Computed values

compound & space group & case & method & remark & result \\
\hline
InLiSn & F-43m & - & LDA (VWN) & - & DOS within ~0.2 eV of EF 0.437 states/eV per atom; avg. Fermi velocity vF 11.24 10⁵ m/s \\
Ag₄Mg₃ & I4/mmm, #139 & - & r2SCAN & - & reflectance (λ = 450 nm) 81 %; reflectance (λ = 550 nm) 74 %; reflectance (λ = 633 nm) 73 %; reflectance (λ = 650 nm) 73 % \\
Ge₂Te₃ & R3̄m, #166 & - & rev-vdW-DF2 & - & crystal density 6.43 g/cm3; E_compound − E_competing phases 49 meV per atom; DOS at EF 0.60 per eV per atom \\
ZrBaAs & P4/nmm, #129 & - & r²SCAN+rVV10 & - & absolute value of the nuclear quadrupole coupling constant of zirconium 8.04 MHz; highest zero-field quadrupole resonance frequency of the Zr nuclei 2.41 MHz; principal EFG component Vzz at the As site 2.75 ×10²¹ V/m²; asymmetry parameter η of the As EFG tensor 0.10; highest zero-field quadrupole resonance frequency of the As nuclei 10.3 MHz \\
ordered Zr₀.₈₇₅Ti₀.₁₂₅N & P4/mmm, #123 & Va_{N}⁰ center (site 4 of 4), 32-atom cell, μi = μi(pure element) & HSE06 & doubtful: it includes the strain energy of another functional's geometry & defect formation energy 3.47 eV \\
CeNiSn & P63/mmc & - & r2SCAN & - & avg. Bader vol. (Ce) 21.4 Å3; avg. Bader vol. (Ni) 19.0 Å3; avg. Bader vol. (Sn) 27.2 Å3 \\
K4RhSbCl12 & P4/mmm & 121Sb Mössbauer spectrum & r²SCAN+rVV10 & - & δIS (Sb, rel. to InSb) 4.39 mm/s; Sb quadrupole coupling constant -0.55 mm/s; principal EFG component Vzz at the Sb site 1.25 ×10²¹ V/m²; asymmetry parameter η of the Sb EFG tensor 0.00 \\
Zn₃Ir₂Ti₃ & P6̄2m, #189 & Zn_{Ti}⁰ center, 24-atom supercell & r2SCAN & - & avg. 1NN radial relaxation around the defect (+ outward, − inward) 0.014 Å; max. displacement of host atoms 0.069 Å \\